| Crystal | Symmetry | Theory | Result |
|---|---|---|---|
| Al₁₁PdMg₁₇ | Cm, no. 8 | r2SCAN | Drude plasma energy ħΩ_p 3.88 eV; root mean square (RMS) electron velocity on the Fermi surface 5.67 ×10⁵ m/s; ρ0 × λ 20.1 ×10⁻¹⁶ Ω m²; minimum plasma energy ħω_p 3.79 eV; Drude plasma energy (maximum over directions) 3.99 eV; ρ × λ (best axis) 18.9 ×10⁻¹⁶ Ω m² |
| ordered Ba₀.₅Sr₀.₅AgAs | P3̄m1, no. 164 | HSE06+SOC | ni at 300 K 5e+13 cm^-3; ni at 600 K 7e+16 cm^-3; ni at 900 K 1.2e+18 cm^-3 |
| ScAgTl₂F₆ | I4/m, no. 87 | r2SCAN | E_above_hull 0.0 meV/atom; atomization energy per atom 4.36 eV/atom; mass density 6.63 g/cm^3; heat of formation with spin-orbit effects included -2.688 eV/atom |
| Ru₁₂Ca₂P₇ | P6̄, no. 174 | r2SCAN | shear modulus G 97.3 GPa; Young's modulus 255 GPa; Poisson's ratio ν 0.31; mass density 8.40 g/cm^3; inverse volume compressibility 220 GPa; elastic anisotropy index Aᵁ 0.33 |